Calculated properties

When cubic Ge2O3Rb2 [No. 199] is calculated with r²SCAN, the binding energy of a hydrogen-like acceptor is 100.7 meV, the orbital radius of a hydrogen-like acceptor is 8.9 Å and the static permittivity that screens a point charge is 8.2.